Computed values

molybdenum ditelluride in R-3m (temperature: 600, bands: hse06, carriers: electrons, doping: 19) was studied in AMSET without the carriers' screening of phonons (r2SCAN's bands fitted to HSE06's, with spin-orbit coupling), where its Seebeck coefficient calculated with AMSET at 600 K and an electron concentration of 10¹⁹ cm⁻³ equals -490 μV K⁻¹, its maximum n-type power factor at 600 K (AMSET) equals 87.2 μW/(cm K²), its maximum n-type power factor along the best axis at 600 K (AMSET) equals 92.9 μW/(cm K²), its thermoelectric power factor (PF) anisotropy ratio, best/worst axis, with electron doping optimised for the best axis (AMSET, T = 600 K) equals 1.2 and its maximum n-type thermoelectric figure of merit at 600 K for an assumed κ_L equals 2.51.